Calculated properties

Fm-3m titanium nitride (100) on a Pnnm tetraindium triselenide (010) substrate; r2SCAN+rVV10 (remark: this method failed a lab check: work of separation); interfacial work of separation 0.448 J/m^2
TaPt5Zn4 intermetallic [P4/mmm]; r2SCAN; single-crystal elastic constant C11 354 GPa; single-crystal elastic constant C12 110 GPa; single-crystal elastic constant C13 168 GPa; single-crystal elastic constant C33 255 GPa; single-crystal elastic constant C44 94.4 GPa; single-crystal elastic constant C66 61.3 GPa
Y3Sc intermetallic [Imm2]; r2SCAN; spontaneous magnetization 0.25 T; spin polarization at the Fermi level 0.0 %
2H-GaP, +1.5% biaxial strain in the (11-20) plane, other dimensions held; PBEsol; lowest optical phonon frequency at Γ (imaginary shown as negative) 77.31 1/cm
strontium calcium manganese fluoride SrCaMnF6 [P312]; r2SCAN+U; mean atomic volume 15.6 Å³ per atom
iron silicide FeSi2 [Cmce], point defect Pd_Si (site 2 of 2), 1 in 16; r2SCAN; cell parameter a 9.942 Å; cell parameter along the b axis 7.734 Å; length of lattice vector c 7.800 Å; average of the 9 shortest interatomic distances from the doping site 2.512 Å; ΔV/V (per-atom volumes) 2.272 %
Sb3S4 [P63/m]; r2SCAN; heat of formation -0.07 eV atom⁻¹
copper tin arsenide CuSn2As3 [Cc], at 600 K; r2SCAN+rVV10 (remark: metallic, and in good metals electrons carry most of the heat; the lattice part leaves out scattering by electrons, so may be too high); lattice thermal conductivity along the a axis within a single 100 nm grain 3.0 W m⁻¹ K⁻¹; phonon thermal conductivity in the b direction inside one 100 nm grain 2.9 W m⁻¹ K⁻¹; c-axis lattice thermal conductivity of a single 100 nm grain 3.0 W m⁻¹ K⁻¹
magnesium nickel iron oxide Mg6Ni3Fe2O12 [C2/m]; r2SCAN+U (remark: the magnetic order is undecided); maximum local magnetic moment 4.01 μ_B; spontaneous magnetization 0.42 T; ferromagnetic stabilization energy relative to the lowest competing magnetic order -53 meV per magnetic atom
barium magnesium arsenide Ba2MgAs2 [Cmc2_1], conduction-band electrons; HSE06+SOC; Seebeck coefficient (1e+18 cm⁻³ doping, 300 K) -408 uV/K; Seebeck coefficient (1e+19 cm⁻³ doping, 300 K) -218 uV/K; Seebeck coefficient (1e+20 cm⁻³ doping, 300 K) -80 uV/K; Seebeck coefficient (1e+21 cm⁻³ doping, 300 K) -31 uV/K
MgGa2Zn2 intermetallic [I4/mmm]; r2SCAN; heat of formation -0.05 eV atom⁻¹
rock-salt SnS [Fm-3m], electrons; HSE06+SOC; (S²σ/τ)_max at room temperature 19 ×10¹⁰ W/(m K² s); (S²σ/τ)_max at T = 600 K 34 ×10¹⁰ W/(m K² s); (S²σ/τ)_max at T = 900 K 58 ×10¹⁰ W/(m K² s)